DFT results

crystal, space group, functional, result
CoRuNi2Si4, P4mm, GGA-PBEsol, unit-cell volume 93.30 Å³; number of formula units Z 1
TaPd₃, Pmmn, EAM (force field), conventional cell volume (8 atoms) 126.4 Å³
BaSc₂TiO₆, R32, rigid-ion Morse (force field), "volume of the unit cell (hexagonal axes, Z = 3) 397.1 Å³; volume per atom 13.24 Å³"
YAuZnAl2, I4mm, MACE-MPA-0 (machine-learned potential), volume of the unit cell (Z = 2) 192.9 Å³
Ca₃Al₄Ga₂, P6̄2m, SCAN+rVV10, unit cell volume (9 atoms) 192.7 Å³
BaAl, P1̄, SevenNet-0 (machine-learned potential), unit cell volume (Z = 4) 291.4 Å³
NbWFe₂Co₈, P4̄m2, GGA-PBEsol, volume of the conventional unit cell (24 atoms) 273.4 Å³
Ti₂O₃F, Amm2, r²SCAN, volume of the unit cell (Z = 2) 130.9 Å³